Computed values

When Ag4Ga (space group I4/m) is calculated with r2SCAN, the unscreened plasma energy of free electrons is 7.83 eV, the least unscreened plasma energy over polarisations is 7.76 eV, the plasmonic quality −ε1/ε2 at 633 nm is 1.8, the sunlight absorbed by an opaque piece is 18 %, the daylight through a 10 nm film is 35 % and the width of hyperbolic range is 0.00 eV. We ran r2SCAN+rVV10 and r2SCAN on InAsS4 (space group I-4) and found that its mean longitudinal polar phonon is 26 meV. When Mg on Sn's site in Ag2MgSnS4 (space group I-4) (in the growth that favours it most) is calculated with r2SCAN with HSE06 band edges (remark: further charges may be stable), the formation energy with Fermi level in mid gap is 1.64 eV. We ran r2SCAN on Ca3OsO6 (space group P2_1/c) and found that its elastic constant (C44) is 68.6 GPa, its elastic constant (C55) is 50.1 GPa, its elastic constant (C66) is 67.2 GPa, its elastic constant (C15) is -0.1 GPa, its elastic constant (C25) is -14.0 GPa and its elastic constant (C35) is 20.9 GPa. When TaCr2InB4 (space group Pmmm) is calculated with N12, the density of states within about 0.2 eV of the Fermi level is 0.529 states/eV per atom. We ran r2SCAN on ScPd6Al5 (space group Cmmm) and found that its shear modulus is 50.8 GPa, its Young's modulus is 138 GPa, its Poisson ratio is 0.36, its density is 7.65 g/cm³, its hydrostatic bulk modulus is 160 GPa and its universal anisotropy index is 1.5. When Ni7Hg (space group Fm-3m) is calculated with HSE06, the magnetic moment is 0.57 μB/atom. When BaSrAgBi (space group F-43m) is calculated with r2SCAN+rVV10 and r2SCAN (remark: signs depend on the cell's orientation), the piezoelectric strain coefficient (d14) is 2.7 pC/N. When SbAsN2O2 (space group P1) is calculated with vdW-DF2, the hole mass (harmonic mean over directions) is 2.164 m_e and the energy of mixing from SbNO and AsNO in the Cc structure is -9.152 meV/atom. We ran r2SCAN on AlCr3VS8 (space group R3m) (300 K) and found that its median free path (heat carriers) is 87 nm, its median speed (heat carriers) is 3.3 km/s and its median lifetime (heat carriers) is 22 ps. We ran r2SCAN+U on Rb2NpBr4Cl2 (space group C2/m) and found that its band centre from the valence band top (filled shells, Br 4p) is -1.14 eV, its electrons per atom (filled shells, Cl 3p) is 5.4 and its band centre from the valence band top (filled shells, Cl 3p) is -1.71 eV. When Ag2Te2S5 (space group Ima2) is calculated with r2SCAN+rVV10, the elastic constant (C44) is 7.4 GPa, the elastic constant (C55) is 3.4 GPa and the elastic constant (C66) is 17.1 GPa. When FeNiCuGe2 (space group Pmma) is calculated with r2SCAN, the plasma frequency is 2.44 eV, the rms Fermi velocity is 2.77 ×10⁵ m/s, the resistivity times mean free path is 24.8 ×10⁻¹⁶ Ω m², the lowest plasma frequency is 2.10 eV, the highest plasma frequency is 2.99 eV and the resistivity times mean free path along best axis is 16.2 ×10⁻¹⁶ Ω m². When the (110) face of V2MoPd (space group P4/mmm) (6.5 Å thick) is calculated with HSE06, the computed band gap is 0.00 eV. When the (105) surface of MnCoAl (space group I4mm) is calculated with r2SCAN, the surface energy is 2.02 J/m2. When the (103) face of CuAl2-type dimanganese boride is calculated with r2SCAN, the work function is 4.51 eV. We ran PBEsol+DMFT on MnCuSe2 (space group P-4m2) and found that its largest lasting moment of a d shell in the paramagnet is 4.244 μB and its largest instantaneous moment of a d shell is 4.355 μB. We ran r2SCAN on MgPd6As (space group P4/mmm) and found that its unscreened plasma energy of free electrons is 4.08 eV, its least unscreened plasma energy over polarisations is 3.93 eV, its plasmonic quality −ε1/ε2 at 633 nm is 0.14, its sunlight absorbed by an opaque piece is 37 %, its daylight through a 10 nm film is 15 % and its width of hyperbolic range is 0.00 eV. When CaSr4Se3S2 (space group Cm) is calculated with sX-LDA, the computed band gap is 2.76 eV. We ran r2SCAN+rVV10 on bct In (110) grown on orthorhombic AlTaO4 (010) and found that its shortest distance across is 2.58 Å and its interface dipole is 0.144 eV. When LiAuSn (space group P6_3/mmc) is calculated with r2SCAN, the colour CIELAB (L*) is 85, the colour CIELAB (a*) is 0.00, the colour CIELAB (b*) is 0.00 and the colour CIELAB (C*) is 0.00. We ran r2SCAN on the (111) face of Ca3Ag8PdV16O48 (space group P4) (remark: may be polar) and found that its surface energy is 0.71 J/m2. When SrMg2Au4Zn (space group R-3m) is calculated with r2SCAN, the shear modulus is 22.4 GPa, the Young's modulus is 60.5 GPa, the Poisson ratio is 0.35, the density is 9.98 g/cm³, the hydrostatic bulk modulus is 65.7 GPa and the universal anisotropy index is 1.4. We ran r2SCAN+rVV10 on C9H16B10N2 (space group P-1) and found that its electrons per atom (filled shells, N 2p) is 3.6 and its band centre from the valence band top (filled shells, N 2p) is -4.50 eV.